crystal	space group	method	volume [Å^3/atom]
ordered LaIn1.5Al0.5	Fmmm, orthorhombic	r2SCAN	27.4